TaSn<sub>2</sub> (I4/mcm, No. 140), (101) facet, thickness t = 4.3 Å by r2SCAN+SOC (remark: doubtful: the cells may differ in a second way, such as a distortion that only some of them made, so their differences needn't come from the stated change) -> specific surface energy 0.96 J m-2
ZrIrSi (Pnma), (013) surface by r2SCAN -> specific surface energy 2.28 J m-2